ScZn2 (space group #194) by r²SCAN => G 60 GPa, Young's modulus of elasticity 147 GPa
inverse Heusler Fe2RuGe by r²SCAN => wavelength at the reflectance minimum 430 nm, reflectivity at the bottom of the spectral dip 44 %
Ba3NiZn3 (space group #12) by r²SCAN (remark: metallic, and in good metals electrons carry most of the heat) => K/μ 3.01, P-wave velocity VP 2.51 km/s, shear sound velocity 1.20 km/s, mean acoustic wave velocity 1.35 km/s, TD 130 K, minimum phonon thermal conductivity 0.28 W/(m K)
tetragonal CaO2 (001)/orthorhombic Sr2Ge (100) heterojunction by r²SCAN+rVV10 with HSE06 band edges => valence band discontinuity ΔEv (positive if higher in the film) -3.16 eV, conduction band discontinuity ΔEc (positive if higher in the film) 1.17 eV